Simulation summary

| compound | space group | system | functional | remark | result |
|---|---|---|---|---|---|
| Zr0.6W0.4O2.4 glass | - | - | r²SCAN+rVV10 | a learned potential made the glass; this method failed its lab check; its conductivities tend to be low | 100 K thermal conductivity by the Allen-Feldman (AF) method 0.374 W m⁻¹ K⁻¹; 150 K thermal conductivity by the Allen-Feldman (AF) method 0.510 W m⁻¹ K⁻¹; 200 K thermal conductivity by the Allen-Feldman (AF) method 0.607 W m⁻¹ K⁻¹; 250 K thermal conductivity by the Allen-Feldman (AF) method 0.676 W m⁻¹ K⁻¹; 400 K thermal conductivity by the Allen-Feldman (AF) method 0.794 W m⁻¹ K⁻¹; 500 K thermal conductivity by the Allen-Feldman (AF) method 0.833 W m⁻¹ K⁻¹ |
| BaAg3Te3 | P63/m, No. 176 | - | r²SCAN+rVV10 | - | interband contribution to ε_2 at 0.5 eV 11; interband contribution to ε_2 at 0.75 eV 11; interband contribution to ε_2 at 1 eV 6.1; interband contribution to ε_2 at 1.25 eV 4.9; interband contribution to ε_2 at 1.5 eV 3.7; interband contribution to ε_2 at 2 eV 0.30 |
| RuP2 (101) (Pnnm)/Mg2SiO4 (101) (Pnma) heterojunction | - | - | r²SCAN+rVV10 with HSE06 band edges | - | valence band offset E_v(RuP2) − E_v(Mg2SiO4) 2.57 eV; conduction band offset E_c(RuP2) − E_c(Mg2SiO4) -3.16 eV |
| MgPd8Ga2 | C2/m | - | r2SCAN | - | partial DOS of Pd 4d states at E_F per eV and Pd atom 0.28; partial DOS of Ga 4s states at E_F per eV and Ga atom 0.078; partial DOS of Ga 4p states at E_F per eV and Ga atom 0.28 |
| Sc3Ni2Ag3 | P-62m, No. 189 | - | r2SCAN | - | bare conduction-electron plasma energy E_p 3.88 eV; unscreened plasma energy (minimum over polarisation directions) 3.68 eV; lowest volume plasmon energy E_p 11.12 eV; −ε_1/ε_2 at 633 nm 0.38; total solar absorptance of an opaque surface 39 %; daylight transmittance of a 10 nm film 31 % |
| D0c Pt3Al | - | - | r2SCAN | - | ⟨q_Bader⟩(Pt) -0.74 e; ⟨q_Bader⟩(Al) 2.21 e |
| Hf7S12 | P-1, No. 2 | - | r2SCAN | - | ⟨q_Bader⟩(Hf) 2.09 e; ⟨q_Bader⟩(S) -1.22 e |
| Cs6WP4 | P63mc, No. 186 | - | r²SCAN+rVV10 | - | EFG V_zz (W) 2.86 ×10²¹ V/m²; tungsten electric field gradient (EFG) asymmetry parameter 0.00 |
| rock-salt InTe | - | ε = -3% along [111], all other strain components zero | r2SCAN | - | electronic density of states near the Fermi level (within about 0.2 eV) 0.458 states/eV per atom; average Fermi velocity 9.825 10⁵ m/s; strain energy per atom 5.888 meV per atom; longitudinal stress in uniaxial tension (+) or compression (−) -2.106 GPa |
| La7Pt3 | P63mc | (0001) surface | r2SCAN | - | surface energy per unit area 0.90 J m⁻² |
| Fe2Sb3Te | Pm, No. 6 | - | r2SCAN | - | tellurium 5s occupation number per atom 1.8; centroid of the occupied Te 5s PDOS (E_F = 0) -11.98 eV; tellurium 5p occupation number per atom 4.2; centroid of the occupied Te 5p PDOS (E_F = 0) -3.80 eV |
| NiSnBr6 | P-31c, No. 163 | - | HSE06 | - | calculated monolayer bandgap E_g 3.10 eV |
| Hg3CdS4 | I-42m | Cd on Hg's site, site 4d at 0 0.5 0.25, in the growth that favours it most | r²SCAN+rVV10 with HSE06 band edges | - | formation energy (E_F = E_g/2) -0.07 eV |
| Li2Mg2TlGaO6 | C2 | - | MACE-MPA-0 (machine-learned potential) | - | E_form -2.01 eV atom⁻¹ |
| VRh3/GaAs (001) | - | - | r²SCAN with HSE06 band edges | this method failed its lab check | electron injection barrier 0.63 eV; hole injection barrier 0.60 eV |
| MgHfSe3 | R-3, No. 148 | - | DD-r²SCANH with spin-orbit coupling | - | calculated E_gap 2.12 eV |